Simulation summary

[derived from displacements and Berry phases for the dielectric response (r2SCAN+U)] Sr2FeAl3O8 (P2_1): average polar-mode frequency ⟨ω⟩ = 132 cm^-1